First-principles data

Compound & Theory & Remark & Result \\
\hline
amorphous Sn31Zn30Si24Ga15 oxide & r2SCAN+rVV10 & a learned potential made the glass & specific heat capacity in the harmonic approximation at 100 K 0.200 J/g·K; specific heat capacity in the harmonic approximation at 150 K 0.295 J/g·K; specific heat capacity in the harmonic approximation at 200 K 0.370 J/g·K; specific heat capacity in the harmonic approximation at 250 K 0.427 J/g·K; specific heat capacity in the harmonic approximation at room temperature 0.471 J/g·K; specific heat capacity in the harmonic approximation at 400 K 0.532 J/g·K \\
non-crystalline B$_{60}$H$_{40}$ (ρ = 1.435 g/cm³) & r2SCAN+rVV10 & a learned potential made the glass & specific heat capacity in the harmonic approximation at 500 K 2.22 J/g·K; specific heat capacity in the harmonic approximation at 600 K 2.47 J/g·K \\
amorphous Sb40Se34Te26 & r2SCAN+rVV10 & a learned potential made the glass & specific heat capacity in the harmonic approximation at 500 K 0.227 J/g·K; specific heat capacity in the harmonic approximation at 600 K 0.228 J/g·K \\
amorphous Si50B25Na25 oxide & r2SCAN+rVV10 & a learned potential made the glass; the cells have voids & specific heat capacity in the harmonic approximation at 100 K 0.336 J/g·K; specific heat capacity in the harmonic approximation at 150 K 0.492 J/g·K; specific heat capacity in the harmonic approximation at 200 K 0.620 J/g·K; specific heat capacity in the harmonic approximation at 250 K 0.726 J/g·K; specific heat capacity in the harmonic approximation at room temperature 0.816 J/g·K; specific heat capacity in the harmonic approximation at 400 K 0.956 J/g·K \\
non-crystalline 78.9SnO$_{2}$–15.8WO$_{3}$–5.3In$_{2}$O$_{3}$ (mol%) & r2SCAN+rVV10 & a learned potential made the glass & specific heat capacity in the harmonic approximation at 500 K 0.424 J/g·K; specific heat capacity in the harmonic approximation at 600 K 0.439 J/g·K \\
non-crystalline 66SiO$_{2}$–34BaO (mol%) & r2SCAN+rVV10 & a learned potential made the glass & specific heat capacity in the harmonic approximation at 500 K 0.597 J/g·K; specific heat capacity in the harmonic approximation at 600 K 0.628 J/g·K \\
amorphous Si80B20 oxynitride with 26% N & r2SCAN+rVV10 & a learned potential made the glass; the cells have voids & specific heat capacity in the harmonic approximation at 100 K 0.237 J/g·K; specific heat capacity in the harmonic approximation at 150 K 0.389 J/g·K; specific heat capacity in the harmonic approximation at 200 K 0.523 J/g·K; specific heat capacity in the harmonic approximation at 250 K 0.639 J/g·K; specific heat capacity in the harmonic approximation at room temperature 0.739 J/g·K; specific heat capacity in the harmonic approximation at 400 K 0.895 J/g·K \\
non-crystalline Si$_{9}$Ge$_{7}$Te$_{62}$Se$_{22}$ & r2SCAN+rVV10 & a learned potential made the glass & specific heat capacity in the harmonic approximation at 100 K 0.180 J/g·K; specific heat capacity in the harmonic approximation at 150 K 0.204 J/g·K; specific heat capacity in the harmonic approximation at 200 K 0.217 J/g·K; specific heat capacity in the harmonic approximation at 250 K 0.224 J/g·K; specific heat capacity in the harmonic approximation at room temperature 0.228 J/g·K; specific heat capacity in the harmonic approximation at 400 K 0.233 J/g·K \\
non-crystalline As$_{30}$Ge$_{24}$S$_{26}$Se$_{20}$ & r2SCAN+rVV10 & a learned potential made the glass & specific heat capacity in the harmonic approximation at 100 K 0.236 J/g·K; specific heat capacity in the harmonic approximation at 150 K 0.296 J/g·K; specific heat capacity in the harmonic approximation at 200 K 0.329 J/g·K; specific heat capacity in the harmonic approximation at 250 K 0.348 J/g·K; specific heat capacity in the harmonic approximation at room temperature 0.360 J/g·K; specific heat capacity in the harmonic approximation at 400 K 0.372 J/g·K \\
amorphous Ga23Sb7Te70 & r2SCAN+rVV10 & a learned potential made the glass & specific heat capacity in the harmonic approximation at 100 K 0.175 J/g·K; specific heat capacity in the harmonic approximation at 150 K 0.196 J/g·K; specific heat capacity in the harmonic approximation at 200 K 0.205 J/g·K; specific heat capacity in the harmonic approximation at 250 K 0.210 J/g·K; specific heat capacity in the harmonic approximation at room temperature 0.213 J/g·K; specific heat capacity in the harmonic approximation at 400 K 0.215 J/g·K \\
non-crystalline Ge$_{40}$In$_{14}$Se$_{46}$ & r2SCAN+rVV10 & a learned potential made the glass & specific heat capacity in the harmonic approximation at 100 K 0.219 J/g·K; specific heat capacity in the harmonic approximation at 150 K 0.259 J/g·K; specific heat capacity in the harmonic approximation at 200 K 0.278 J/g·K; specific heat capacity in the harmonic approximation at 250 K 0.287 J/g·K; specific heat capacity in the harmonic approximation at room temperature 0.293 J/g·K; specific heat capacity in the harmonic approximation at 400 K 0.298 J/g·K \\
non-crystalline Al$_{0.58}$La$_{0.42}$O$_{0.644}$N$_{0.571}$ & r2SCAN+rVV10 & a learned potential made the glass & specific heat capacity in the harmonic approximation at 100 K 0.176 J/g·K; specific heat capacity in the harmonic approximation at 150 K 0.265 J/g·K; specific heat capacity in the harmonic approximation at 200 K 0.338 J/g·K; specific heat capacity in the harmonic approximation at 250 K 0.394 J/g·K; specific heat capacity in the harmonic approximation at room temperature 0.436 J/g·K; specific heat capacity in the harmonic approximation at 400 K 0.492 J/g·K \\
a-Fe$_{70}$B$_{17}$Si$_{13}$ & DFT-r2SCAN & a learned potential made the glass & specific heat capacity in the harmonic approximation at 100 K 0.237 J/g·K; specific heat capacity in the harmonic approximation at 150 K 0.345 J/g·K; specific heat capacity in the harmonic approximation at 200 K 0.410 J/g·K; specific heat capacity in the harmonic approximation at 250 K 0.451 J/g·K; specific heat capacity in the harmonic approximation at room temperature 0.478 J/g·K; specific heat capacity in the harmonic approximation at 400 K 0.509 J/g·K \\
a-Co$_{81}$Ta$_{19}$ & DFT-r2SCAN & a learned potential made the glass & specific heat capacity in the harmonic approximation at 100 K 0.180 J/g·K; specific heat capacity in the harmonic approximation at 150 K 0.234 J/g·K; specific heat capacity in the harmonic approximation at 200 K 0.260 J/g·K; specific heat capacity in the harmonic approximation at 250 K 0.275 J/g·K; specific heat capacity in the harmonic approximation at room temperature 0.283 J/g·K; specific heat capacity in the harmonic approximation at 400 K 0.292 J/g·K \\
non-crystalline 49.3In$_{2}$O$_{3}$–50.7SnO$_{2}$ (mol%) & r2SCAN+rVV10 & a learned potential made the glass & specific heat capacity in the harmonic approximation at 100 K 0.162 J/g·K; specific heat capacity in the harmonic approximation at 150 K 0.236 J/g·K; specific heat capacity in the harmonic approximation at 200 K 0.292 J/g·K; specific heat capacity in the harmonic approximation at 250 K 0.334 J/g·K; specific heat capacity in the harmonic approximation at room temperature 0.364 J/g·K; specific heat capacity in the harmonic approximation at 400 K 0.401 J/g·K \\
non-crystalline Ge$_{35}$As$_{31}$Te$_{34}$ & r2SCAN+rVV10 & a learned potential made the glass & specific heat capacity in the harmonic approximation at 500 K 0.267 J/g·K; specific heat capacity in the harmonic approximation at 600 K 0.268 J/g·K \\
amorphous As17Ge10Se73 & r2SCAN+rVV10 & a learned potential made the glass & specific heat capacity in the harmonic approximation at 100 K 0.223 J/g·K; specific heat capacity in the harmonic approximation at 150 K 0.265 J/g·K; specific heat capacity in the harmonic approximation at 200 K 0.286 J/g·K; specific heat capacity in the harmonic approximation at 250 K 0.298 J/g·K; specific heat capacity in the harmonic approximation at room temperature 0.305 J/g·K; specific heat capacity in the harmonic approximation at 400 K 0.312 J/g·K \\
non-crystalline 82SiO$_{2}$–6P$_{2}$O$_{5}$–8.7MgO–3.3K$_{2}$O (mol%) & r2SCAN+rVV10 & a learned potential made the glass & specific heat capacity in the harmonic approximation at 500 K 0.963 J/g·K; specific heat capacity in the harmonic approximation at 600 K 1.03 J/g·K \\
amorphous Ge35As17Te48 & r2SCAN+rVV10 & a learned potential made the glass & specific heat capacity in the harmonic approximation at 100 K 0.190 J/g·K; specific heat capacity in the harmonic approximation at 150 K 0.219 J/g·K; specific heat capacity in the harmonic approximation at 200 K 0.232 J/g·K; specific heat capacity in the harmonic approximation at 250 K 0.238 J/g·K; specific heat capacity in the harmonic approximation at room temperature 0.242 J/g·K; specific heat capacity in the harmonic approximation at 400 K 0.246 J/g·K \\
amorphous Zr57Al33Hf10 oxide & r2SCAN+rVV10 & a learned potential made the glass & specific heat capacity in the harmonic approximation at 100 K 0.169 J/g·K; specific heat capacity in the harmonic approximation at 150 K 0.274 J/g·K; specific heat capacity in the harmonic approximation at 200 K 0.360 J/g·K; specific heat capacity in the harmonic approximation at 250 K 0.425 J/g·K; specific heat capacity in the harmonic approximation at room temperature 0.474 J/g·K; specific heat capacity in the harmonic approximation at 400 K 0.537 J/g·K \\
amorphous Ge28Sb7Si6Te59 & r2SCAN+rVV10 & a learned potential made the glass & specific heat capacity in the harmonic approximation at 100 K 0.183 J/g·K; specific heat capacity in the harmonic approximation at 150 K 0.207 J/g·K; specific heat capacity in the harmonic approximation at 200 K 0.218 J/g·K; specific heat capacity in the harmonic approximation at 250 K 0.224 J/g·K; specific heat capacity in the harmonic approximation at room temperature 0.227 J/g·K; specific heat capacity in the harmonic approximation at 400 K 0.231 J/g·K \\
non-crystalline Ge$_{40}$As$_{25}$S$_{35}$ & r2SCAN+rVV10 & a learned potential made the glass & specific heat capacity in the harmonic approximation at 500 K 0.410 J/g·K; specific heat capacity in the harmonic approximation at 600 K 0.414 J/g·K \\
amorphous Ga22Se78 & r2SCAN+rVV10 & a learned potential made the glass & specific heat capacity in the harmonic approximation at 100 K 0.226 J/g·K; specific heat capacity in the harmonic approximation at 150 K 0.270 J/g·K; specific heat capacity in the harmonic approximation at 200 K 0.291 J/g·K; specific heat capacity in the harmonic approximation at 250 K 0.302 J/g·K; specific heat capacity in the harmonic approximation at room temperature 0.308 J/g·K; specific heat capacity in the harmonic approximation at 400 K 0.315 J/g·K \\
non-crystalline 55In$_{2}$O$_{3}$–45GeO$_{2}$ (mol%) & r2SCAN+rVV10 & a learned potential made the glass & specific heat capacity in the harmonic approximation at 500 K 0.458 J/g·K; specific heat capacity in the harmonic approximation at 600 K 0.472 J/g·K \\
non-crystalline 56SiO$_{2}$–24GeO$_{2}$–20MgO (mol%) & r2SCAN+rVV10 & a learned potential made the glass & specific heat capacity in the harmonic approximation at 500 K 0.852 J/g·K; specific heat capacity in the harmonic approximation at 600 K 0.900 J/g·K \\
amorphous Si53C30H10N7 at 2.502 g/cm³ & r2SCAN+rVV10 & a learned potential made the glass & specific heat capacity in the harmonic approximation at 100 K 0.199 J/g·K; specific heat capacity in the harmonic approximation at 150 K 0.374 J/g·K; specific heat capacity in the harmonic approximation at 200 K 0.531 J/g·K; specific heat capacity in the harmonic approximation at 250 K 0.663 J/g·K; specific heat capacity in the harmonic approximation at room temperature 0.770 J/g·K; specific heat capacity in the harmonic approximation at 400 K 0.920 J/g·K \\
non-crystalline 32.5La$_{2}$O$_{3}$–30.5TiO$_{2}$–21.2ZrO$_{2}$–15.9HfO$_{2}$ (mol%) & r2SCAN+rVV10 & a learned potential made the glass & specific heat capacity in the harmonic approximation at 500 K 0.436 J/g·K; specific heat capacity in the harmonic approximation at 600 K 0.448 J/g·K \\
non-crystalline Ge$_{36}$Se$_{32}$Te$_{32}$ & r2SCAN+rVV10 & a learned potential made the glass & specific heat capacity in the harmonic approximation at 100 K 0.197 J/g·K; specific heat capacity in the harmonic approximation at 150 K 0.230 J/g·K; specific heat capacity in the harmonic approximation at 200 K 0.246 J/g·K; specific heat capacity in the harmonic approximation at 250 K 0.254 J/g·K; specific heat capacity in the harmonic approximation at room temperature 0.259 J/g·K; specific heat capacity in the harmonic approximation at 400 K 0.264 J/g·K \\
non-crystalline 90.1HfO$_{2}$–9.9Lu$_{2}$O$_{3}$ (mol%) & r2SCAN+rVV10 & a learned potential made the glass & specific heat capacity in the harmonic approximation at 100 K 0.115 J/g·K; specific heat capacity in the harmonic approximation at 150 K 0.170 J/g·K; specific heat capacity in the harmonic approximation at 200 K 0.212 J/g·K; specific heat capacity in the harmonic approximation at 250 K 0.244 J/g·K; specific heat capacity in the harmonic approximation at room temperature 0.267 J/g·K; specific heat capacity in the harmonic approximation at 400 K 0.296 J/g·K \\
non-crystalline Ge$_{42}$As$_{28}$Se$_{30}$ & r2SCAN+rVV10 & a learned potential made the glass & specific heat capacity in the harmonic approximation at 100 K 0.221 J/g·K; specific heat capacity in the harmonic approximation at 150 K 0.270 J/g·K; specific heat capacity in the harmonic approximation at 200 K 0.294 J/g·K; specific heat capacity in the harmonic approximation at 250 K 0.306 J/g·K; specific heat capacity in the harmonic approximation at room temperature 0.314 J/g·K; specific heat capacity in the harmonic approximation at 400 K 0.321 J/g·K \\
a-Ni$_{64}$B$_{36}$ & DFT-r2SCAN & a learned potential made the glass & specific heat capacity in the harmonic approximation at 100 K 0.224 J/g·K; specific heat capacity in the harmonic approximation at 150 K 0.331 J/g·K; specific heat capacity in the harmonic approximation at 200 K 0.404 J/g·K; specific heat capacity in the harmonic approximation at 250 K 0.454 J/g·K; specific heat capacity in the harmonic approximation at room temperature 0.488 J/g·K; specific heat capacity in the harmonic approximation at 400 K 0.530 J/g·K \\
amorphous Zr58Ti30Si12 oxide & r2SCAN+rVV10 & a learned potential made the glass & specific heat capacity in the harmonic approximation at 500 K 0.637 J/g·K; specific heat capacity in the harmonic approximation at 600 K 0.662 J/g·K \\